Calculations on YPt<sub>2</sub>Ge in Cmcm, orthorhombic with r²SCAN yield an absorptive part of the interband relative permittivity at 3 eV of 14 and an absorptive part of the interband relative permittivity at 5 eV of 8.0.

Calculations on Ca2MgI6 in P-31m with r2SCAN+rVV10 yield an E<sub>exf</sub> per unit area of 10.5 meV Å⁻², an exfoliation energy of 58 meV atom⁻¹ and an E<sub>exf</sub> (lower-energy stacking) of 10.7 meV Å⁻².

With Boltzmann equation in the hybrid HSE06, we obtain for La2SnSe in I41/amd a HSE06 BTE fraction of phonon thermal conductivity arising from intermode tunneling at 300 K of 2.25 % and an average phonon broadening relative to mode frequency at 300 K from the BTE with the HSE06 hybrid functional of 0.72 %.

With r2SCAN+rVV10, we obtain for C<sub>14</sub>H<sub>22</sub>CoN<sub>4</sub>O<sub>10</sub> in P-1, triclinic a band gap pressure coefficient of -21.6 meV/GPa, a calculated hydrostatic deformation potential of the gap (dE_g/dlnV) of 0.36 eV, a calculated hydrostatic deformation potential of the lowest direct gap (dE/d ln V) of 0.32 eV, a volume scaling exponent of the magnetic moment of -0.02 and a bulk modulus of 16.8 GPa.

With SevenNet-l3i5 (machine-learned potential), we obtain for Sr<sub>2</sub>AgAuPd<sub>2</sub>Si<sub>4</sub> in C222, orthorhombic a cell volume per atom of 19.5 A^3/atom.

Calculations on Pmn21 WTe2(001) on F-43m GaN(110) with r2SCAN+rVV10 yield a closest atomic contact across the interface of 2.99 Å and an interfacial dipole energy of -0.59 eV.

Calculations on K<sub>3</sub>Pb<sub>2</sub>TaS<sub>6</sub> in C2/m, monoclinic with r2SCAN+rVV10 yield an E_above_hull of 41 meV atom⁻¹, a cohesive energy per atom of 4.15 eV atom⁻¹, a ρ<sub>calc</sub> of 4.89 g/cm^3 and a formation enthalpy with spin-orbit coupling of -1.128 eV atom⁻¹.

Calculations on BiGaAl<sub>2</sub>Se<sub>6</sub> in C2/c, monoclinic with r2SCAN+rVV10 yield a first-neighbor distance r(Al–Se) of 2.32 Å, a first-neighbor distance r(Ga–Se) of 2.42 Å and a first-neighbor distance r(Bi–Se) of 2.81 Å.